1. Ca2InIrO6 (space group P21/c, monoclinic): r²SCAN ΔE to next VB (same spin) 0.07 eV
2. VPtGe (space group P21/m, monoclinic), ε_biax = +1.5% in the (100) plane: r²SCAN lowest q = 0 optical phonon frequency ν_opt (minus sign if imaginary) 91.39 cm⁻¹
3. RaLaYSnOS (space group P4/nmm): r2SCAN+rVV10 density 6.20 g/cm3, crystal binding energy relative to isolated atoms 5.47 eV atom⁻¹, total density of states (TDOS) at E_F 0.084 per eV per atom
4. Ti3WC4 (space group I4/mmm, tetragonal): r²SCAN PDOS(E_F) of titanium 3d orbitals per eV per atom of Ti 0.33, PDOS(E_F) of tungsten 5d orbitals per eV per atom of W 0.52, PDOS(E_F) of carbon 2p orbitals per eV per atom of C 0.14
5. RbLiLa2S4 (space group Cmcm): r2SCAN+rVV10 DOS effective mass m_d* of the conduction band 0.91 m_0, conduction-band effective DOS at 300 K 2.2e+19 cm⁻³, energy separation to the next conduction band 0.00 eV, effective mass of holes 1.8 m_0, effective hole mass for density of states calculations 3.5 m_0, effective density of states at the valence band edge at 300 K 1.6e+20 cm⁻³
6. AgVBr4 (space group C2/c, monoclinic): r2SCAN+U+rVV10 shifted to the HSE06 gap long-wavelength refractive index 2.24, ion-clamped dielectric constant 5.01, n(589 nm) 2.77, birefringence Δn at long wavelengths 0.298, birefringence Δn at 589 nm 1.143, threshold energy for direct absorption of 1 per micrometer 2.01 eV
7. PZO (space group Amm2, orthorhombic): r²SCAN (remark: signs depend on the cell's orientation) second-order non-linear optical coefficient d33 -5.71 pm/V, second-order non-linear optical coefficient d31 -3.88 pm/V, second-order non-linear optical coefficient d32 0.89 pm/V
8. Ba5GeSb2 (space group Pnma, orthorhombic): r2SCAN+rVV10 energy above the convex hull 0.0 meV atom⁻¹, crystal binding energy relative to isolated atoms 3.69 eV atom⁻¹, density 5.13 g/cm3, heat of formation with spin-orbit effects included -1.094 eV atom⁻¹
9. Sr5CoP4 (space group P21/m, monoclinic): r²SCAN density 3.73 g/cm3, ΔE vs. competing phases 104 meV atom⁻¹, crystal binding energy relative to isolated atoms 3.78 eV atom⁻¹
10. ordered Ga0.2Al0.8As0.2Sb0.8(1 0 0) surface (space group Imm2, orthorhombic), t_film = 8.6 Å: HSE06 calculated smallest direct gap 1.434 eV
11. CsAgPuSe3 (space group Cmcm, orthorhombic): r2SCAN+rVV10 5p-projected electron count per Cs site in the occupied bands 6.0, barycentre of the filled part of the Cs 5p band referenced to the valence band edge E_v -8.19 eV, 4d-projected electron count per Ag site in the occupied bands 9.7, barycentre of the filled part of the Ag 4d band referenced to the valence band edge E_v -3.92 eV, 6d-projected electron count per Pu site in the occupied bands 2.4, 5f-projected electron count per Pu site in the occupied bands 5.1
12. CsFePO4 (space group P21): r2SCAN+U magnetic moment 0.00 μ_B/atom
13. LaCu2Sb2 (space group P4/nmm, tetragonal): r²SCAN bulk elastic modulus 81 GPa
14. ordered CsMg0.5Zn0.5As (space group Ibam, orthorhombic): r2SCAN+rVV10 DOS effective mass m_d* of the conduction band 0.41 m_0, conduction-band effective DOS at 300 K 6.7e+18 cm⁻³, energy separation to the next conduction band 0.72 eV, effective mass of holes 0.66 m_0, effective hole mass for density of states calculations 2.1 m_0, effective density of states at the valence band edge at 300 K 7.6e+19 cm⁻³
15. TiSi(101)/Si(001) interface: HSE06 (remark: an idealized interface; the same calculation in r2SCAN failed its lab check) electron Schottky barrier height 0.60 eV, hole Schottky barrier height 0.56 eV
16. In5Bi (space group Cmmm, orthorhombic): r²SCAN reflectivity at 450 nm 84 %, reflectivity at 550 nm 83 %, reflectivity at 633 nm 82 %, reflectivity at 650 nm 82 %
17. LaScAl2 (space group P4/mmm, tetragonal): r²SCAN PDOS(E_F) of lanthanum 5d orbitals per eV per atom of La 0.61, PDOS(E_F) of lanthanum 4f orbitals per eV per atom of La 0.12, PDOS(E_F) of scandium 3d orbitals per eV per atom of Sc 0.49, PDOS(E_F) of aluminum 3p orbitals per eV per atom of Al 0.24
18. BaRh4Sn6 (space group I-42m, tetragonal): r²SCAN E_f -0.57 eV atom⁻¹
19. Ir6Sn5B2 (space group P-62m, hexagonal): r²SCAN 2p-projected electron count per B site in the occupied bands 2.5, centre of gravity of the occupied B 2p states with respect to the Fermi energy -5.65 eV
20. Sr3Ni2Ir7 (space group R-3m): r²SCAN E_f -0.25 eV atom⁻¹
21. Ba6TeS5 (space group C2/m, monoclinic): r2SCAN+rVV10 single-axis rms displacement u_rms (Ba, 298 K) 0.105 Å, single-axis rms displacement u_rms (Te, 298 K) 0.104 Å, single-axis rms displacement u_rms (S, 298 K) 0.110 Å
22. CaCuInTe3 (space group Cm, monoclinic): r2SCAN+rVV10 magnetic moment 0.00 μ_B/atom
23. K8Bi3Ta5O24 (space group Pm-3m): HSE06 E_f -2.09 eV atom⁻¹
24. Ti6P2O (space group C2/m): r²SCAN elastic stiffness constant C11 254 GPa, elastic stiffness constant C12 118 GPa, elastic stiffness constant C13 109 GPa, elastic stiffness constant C22 270 GPa, elastic stiffness constant C23 123 GPa, elastic stiffness constant C33 309 GPa
25. Ni3Cr2O8 (space group C2221, orthorhombic), T/K = 600: r2SCAN+U κ_L 4.9 W/m·K, isotopically pure lattice thermal conductivity 4.9 W/m·K, κ_lat (grain size 100 nm) 3.6 W/m·K, thermal diffusivity of the lattice 1.3 mm²/s, heat capacity at constant volume (C_v) 3.64 MJ/(m³ K), anharmonic phonon linewidth as a percentage of phonon frequency (weighted by heat capacity) 3.8
26. wolframite-type magnesium tungsten oxide: G₀W₀@r2SCAN, before the exciton calculated fundamental gap from G0W0 without electron–hole interaction 5.51 eV
27. K6BrCl5 (space group C2/m): r2SCAN+rVV10 energy above the convex hull 3 meV atom⁻¹, crystal binding energy relative to isolated atoms 3.37 eV atom⁻¹, density 2.19 g/cm3
28. rubidium dysprosium sulfate (space group Pnna, orthorhombic), T/K = 300: r²SCAN κ_L 1.8 W/m·K, isotopically pure lattice thermal conductivity 1.8 W/m·K, κ_lat (grain size 100 nm) 1.5 W/m·K, thermal diffusivity of the lattice 0.89 mm²/s, heat capacity at constant volume (C_v) 2.01 MJ/(m³ K), anharmonic phonon linewidth as a percentage of phonon frequency (weighted by heat capacity) 2.2
29. Zn7Mo6O24 (space group P-1, triclinic): r2SCAN+U shifted to the HSE06 gap long-wavelength refractive index 2.09, ion-clamped dielectric constant 4.37, n(589 nm) 2.09, birefringence Δn at long wavelengths 0.058, birefringence Δn at 589 nm 0.063, threshold energy for direct absorption of 1 per micrometer 1.79 eV
30. MnRu3Ga2 (space group Cmmm, orthorhombic): r²SCAN magnetic moment 0.42 μ_B/atom
31. Y2Mg3Pd2 (space group C2/m, monoclinic): r²SCAN average volume per atom 22.3 Å³/atom
32. La2RhIr4Ge3 (space group P-4m2, tetragonal): r²SCAN E_f -0.76 eV atom⁻¹